Calculated properties

We ran HISS on AgCuZnSiSe4 (I-4, no. 82) and found that its cell volume V (16 atoms) is 363.4 Å³.

We ran DFT (r2SCAN) on Li2Fe5S8 (I-4m2, no. 119) and found that its cell volume V is 601.8 Å³ and its number of atoms in the cell is 30.

We ran PET-OMAD-S (machine-learned potential) on M-type LuTaO4 and found that its cell volume V is 283.2 Å³ and its number of formula units Z is 4.

When antiperovskite Sc3InN (Pm-3m) is calculated with DFT (r2SCAN), the cell volume V (Z = 1) is 88.91 Å³.